First-principles data

BLYP gives AgNi4 (space group Immm) a magnetic moment of 0.4 μB/atom.